{"compound": "Th₂AsN₂", "space_group": "P-3m1, No. 164", "method": "rev-vdW-DF2", "cell volume (Z = 1) [Å³]": 102.7}
{"compound": "LiGdSn", "space_group": "P6₃mc, No. 186", "method": "PBE+U", "unit cell volume (24 atoms) [Å³]": 574.6}
{"compound": "Rb₂MgZn₂Si₂H₁₀", "space_group": "C2/m, No. 12", "method": "r2SCAN", "unit cell volume (34 atoms) [Å³]": 552.2}
{"compound": "Tl₄BeAl₄Si₂S₁₃", "space_group": "I-4c2, No. 120", "method": "r2SCAN", "conventional cell volume (Z = 4) [Å³]": 2511}
{"compound": "Hf", "space_group": "Im-3m", "method": "HISS", "conventional cell volume (2 atoms) [Å³]": 46.54}
{"compound": "Li3Sb", "space_group": "Fm-3m", "method": "r2SCAN", "volume of the unit cell (16 atoms) [Å³]": 281.8}
{"compound": "CdHg₃Se₄", "space_group": "I-42m, No. 121", "method": "Stillinger-Weber (force field)", "unit-cell volume [Å³]": 448.5, "number of formula units Z": 2, "volume per atom [Å³]": 28.03}
{"compound": "Cd₃BeSeTe₃", "space_group": "Pmm2, No. 25", "method": "PBEsol", "cell volume V [Å³]": 234.1, "number of formula units Z": 1}
{"compound": "Na₂CaOsN₄", "space_group": "I-42m, No. 121", "method": "r2SCAN", "unit cell volume (Z = 2) [Å³]": 262.7, "volume per atom [Å³]": 16.42}
{"compound": "Ba2CuNiO4", "space_group": "C2/m", "method": "HSE06", "conventional cell volume [Å³]": 255.9, "number of atoms in the cell": 16}
{"compound": "Nb₂Si", "space_group": "I4/mcm, No. 140", "method": "r2SCAN", "volume of the unit cell (12 atoms) [Å³]": 195.6, "volume per atom [Å³]": 16.30}
{"compound": "Mg3Sn2Se5", "space_group": "R-3m", "method": "r2SCAN+D3(BJ)-ATM", "unit cell volume (hexagonal axes, Z = 3) [Å³]": 693.0}
{"compound": "Tb₂Pt₉Ge₃", "space_group": "C2/c, No. 15", "method": "r2SCAN", "volume of the conventional unit cell [Å³]": 939.7, "number of atoms in the cell": 56}
{"compound": "C40 NbSi2", "space_group": "P6422", "method": "r2SCAN", "volume of the unit cell (9 atoms) [Å³]": 130.8}
{"compound": "ordered Mg₀.₇₅Zn₀.₂₅O", "space_group": "R-3m, No. 166", "method": "rigid-ion Morse (force field)", "cell volume V (hexagonal axes, 24 atoms) [Å³]": 225.8}
{"compound": "FePt₂Co", "space_group": "P4/mmm, No. 123", "method": "EAM (force field)", "unit-cell volume [Å³]": 51.43, "number of formula units Z": 1}
{"compound": "KScTe₂", "space_group": "R-3m, No. 166", "method": "r2SCAN+D3(BJ)-ATM", "unit cell volume (hexagonal axes) [Å³]": 383.5, "number of formula units Z": 3}
{"compound": "InGaAl₄P₆", "space_group": "P3m1, No. 156", "method": "SevenNet-l3i5+D3(BJ) (machine-learned potential)", "volume of the unit cell [Å³]": 251.1, "number of formula units Z": 1}
{"compound": "Zn₂CoMn₉N₁₂", "space_group": "P-3m1, No. 164", "method": "r2SCAN", "volume of the unit cell [Å³]": 217.4, "number of atoms in the cell": 24}
{"compound": "KGaZrSe₄", "space_group": "C2/m, No. 12", "method": "HSE06", "unit-cell volume [Å³]": 845.9, "number of formula units Z": 4}
{"compound": "rhodium metal (Rh)", "space_group": "R-3m, No. 166", "method": "optB88-vdW", "volume of the conventional unit cell (hexagonal axes) [Å³]": 126.6, "number of atoms in the cell": 9}
{"compound": "Na₅Te₃", "space_group": "I4/m, No. 87", "method": "r2SCAN+rVV10", "unit cell volume [Å³]": 886.7, "number of formula units Z": 4}
{"compound": "Ta₃Ge₂", "space_group": "P4/mbm, No. 127", "method": "PBEsol", "unit cell volume [Å³]": 162.5, "number of formula units Z": 2}
{"compound": "Li3NbS4", "space_group": "I-42m", "method": "r2SCAN", "cell volume V (Z = 2) [Å³]": 348.2, "volume per atom [Å³]": 21.76}
{"compound": "Ba₂V₂O₅", "space_group": "P4/mmm, No. 123", "method": "r2SCAN-L", "unit-cell volume [Å³]": 123.2, "number of atoms in the cell": 9, "volume per atom [Å³]": 13.69}
{"compound": "InGa15Ge8S8", "space_group": "C2", "method": "r2SCANh", "unit cell volume (64 atoms) [Å³]": 1425, "volume per atom [Å³]": 22.26}
{"compound": "ZnGeP₂O₇", "space_group": "P3, No. 143", "method": "r2SCAN", "unit cell volume (11 atoms) [Å³]": 177.2}
{"compound": "NaLiSn₂Cl₆", "space_group": "R3, No. 146", "method": "MS0", "unit cell volume (hexagonal axes) [Å³]": 823.6, "number of atoms in the cell": 30}
{"compound": "Na₁₁Li₂Bi", "space_group": "P4/mmm, No. 123", "method": "r2SCAN", "unit cell volume [Å³]": 475.0, "number of atoms in the cell": 14}
{"compound": "ScZnBi", "space_group": "I4/mmm, No. 139", "method": "PBEsol", "conventional cell volume (12 atoms) [Å³]": 269.0, "volume per atom [Å³]": 22.42}
{"compound": "dashkovaite (magnesium formate dihydrate)", "method": "r2SCAN+rVV10", "conventional cell volume (60 atoms) [Å³]": 548.4, "volume per atom [Å³]": 9.140}
{"compound": "stannite Cu2HgGeS4", "space_group": "I-42m", "method": "r2SCAN", "cell volume V [Å³]": 318.3, "number of formula units Z": 2}